Simulation summary

Compound  System  Method  Remark  Result
P₀.₇La₀.₃O₂.₂/4H-SiC gate stack  -  r2SCAN with hybrid band edges  a learned potential made the glass; this method failed a lab check: barrier for electrons  electron barrier 3.578 eV
substitutional Ge on the Si site at the TiC(111)/4H-SiC(0001̄) interface  3.05×10¹⁴ per cm²  r²SCAN  the cell has a built-in field; an idealized interface; this method failed its lab check on Si and Ge  electron barrier 0.40 eV; hole barrier 2.20 eV
fcc Al(111) deposited on trigonal ZrSe₂(0001)  -  r2SCAN+rVV10 with HSE06 band edges  this method failed a lab check: a barrier's change between two metals on one substrate  electron barrier 0.151 eV; hole barrier 0.694 eV
ZrRuSi/Si(100)  -  r2SCAN with HSE06 band edges  this method failed its lab check  electron barrier 0.16 eV; hole barrier 0.96 eV
perovskite Ti₃AlC(100) deposited on orthorhombic PbZrO₃(001)  -  r2SCAN+rVV10 with HSE06 band edges  this method failed a lab check: a barrier's change between two metals on one substrate  electron barrier 0.396 eV; hole barrier 3.14 eV
AuCu/3C-SiC(110)  -  r2SCAN with HSE06 band edges  this method failed its lab check  electron barrier 0.84 eV; hole barrier 1.38 eV
tetragonal CuAl₂(101) deposited on X₁-La₂SiO₅(101̄)  -  r2SCAN+rVV10 with HSE06 band edges  this method failed a lab check: a barrier's change between two metals on one substrate  electron barrier 1.71 eV; hole barrier 4.53 eV
tetragonal NbP(101) deposited on cubic ZnAl₂O₄(110)  -  r2SCAN+rVV10 with HSE06 band edges  this method failed a lab check: a barrier's change between two metals on one substrate  electron barrier 2.41 eV; hole barrier 3.63 eV